Computed values

Crystal & Space group & Functional & Result \\
\hline
hexagonal AuCoMn4N2 & P-6m2 & r²SCAN + spin-orbit coupling & MAE per unit volume 1.73 MJ/m³; MAE 0.20 meV per magnetic atom \\
tetragonal Ir6RhCo & P4/mmm & r²SCAN + spin-orbit coupling & MAE per unit volume 0.40 MJ/m³; MAE 0.27 meV per magnetic atom \\
MgFe2Rh4Al & P4/mmm & r²SCAN + spin-orbit coupling & MAE per unit volume 0.14 MJ/m³; MAE 0.046 meV per magnetic atom; anisotropy field Ba 0.35 T; magnetic hardness parameter κ 0.43; upper limit of the energy product 174 kJ/m³; spin magnetization 0.97 T \\
hexagonal Sn4Ga2Mn6Hf & P6/mmm & r²SCAN + spin-orbit coupling & MAE per unit volume -1.56 MJ/m³; MAE -0.38 meV per magnetic atom; spin magnetization 1.03 T \\
tetragonal ZnFeTa4 & P4/mcc & r²SCAN + spin-orbit coupling & MAE per unit volume -7.89 MJ/m³; MAE -4.8 meV per magnetic atom \\
Fr2KMnF6 & I4/mmm & r²SCAN + spin-orbit coupling & MAE per unit volume 0.62 MJ/m³; MAE 0.74 meV per magnetic atom; anisotropy field Ba 6.4 T; magnetic hardness parameter κ 3.62; upper limit of the energy product 12 kJ/m³; spin magnetization 0.24 T \\
tetragonal Mn2MgF6 & P4_2/mnm & r²SCAN + spin-orbit coupling & MAE per unit volume 0.072 MJ/m³; MAE 0.025 meV per magnetic atom \\
orthorhombic Ir2RhFe3 & Cmmm & r²SCAN + spin-orbit coupling & MAE per unit volume 1.47 MJ/m³; MAE 0.24 meV per magnetic atom \\
Ti4MnPd15 & P4/mmm & r²SCAN + spin-orbit coupling & MAE per unit volume -0.12 MJ/m³; spin magnetization 0.18 T \\
MnAuSe2 & R-3m & r²SCAN + spin-orbit coupling & MAE per unit volume 1.96 MJ/m³; MAE 1.1 meV per magnetic atom \\
cubic InPdCoZr & F-43m & r²SCAN + spin-orbit coupling & MAE per unit volume -0.069 MJ/m³; MAE -0.029 meV per magnetic atom \\
Ba6Fe8S15 & I4/m & r²SCAN + spin-orbit coupling & MAE per unit volume -0.57 MJ/m³; MAE -0.30 meV per magnetic atom \\
orthorhombic Ni4Co3Zr2 & Fmmm & r²SCAN + spin-orbit coupling & MAE per unit volume 0.85 MJ/m³; MAE 0.20 meV per magnetic atom; anisotropy field Ba 4.8 T; magnetic hardness parameter κ 2.34; upper limit of the energy product 39 kJ/m³; spin magnetization 0.44 T \\
monoclinic Ag2Pd8Ni & C2/m & r²SCAN + spin-orbit coupling & MAE per unit volume 0.47 MJ/m³; anisotropy field Ba 5.2 T; magnetic hardness parameter κ 3.39; upper limit of the energy product 10 kJ/m³; spin magnetization 0.23 T \\
trigonal Pt3PdCo2 & P-3m1 & r²SCAN + spin-orbit coupling & MAE per unit volume 8.07 MJ/m³; MAE 2.1 meV per magnetic atom \\
WFe3 & Immm & r²SCAN + spin-orbit coupling & MAE per unit volume 1.50 MJ/m³; anisotropy field Ba 2.6 T; magnetic hardness parameter κ 0.96; upper limit of the energy product 411 kJ/m³; spin magnetization 1.44 T \\